Computed values

[GGA-PBEsol] Sr₂AgIn₃ (space group Cm): formation enthalpy = -0.46 eV/atom
[r²SCAN] Sr₂Mg₅In₅ (space group Pmmm): average Bader charge of Sr = 1.34 e, average Bader charge of Mg = 1.18 e, average Bader charge of In = -1.72 e
[r²SCAN] LaY₃Au₂ (space group Pmc2₁): density of states at the Fermi level = 0.92 per eV per atom
[DD-RSH-CAM] CdAsP (space group I212121), S on P's site: E(+/0) - E_VBM = 1.14 eV, E_CBM - E(+/0) = 0.01 eV